Simulation summary

At the HSE06 level, DyAgS2 in R-3m, #166 (remark: 4f levels left out) shows a calculated energy gap of 2.9 eV.
At the HSE06 level, AgCdScI6 in P312 shows a calculated energy gap of 2.6 eV.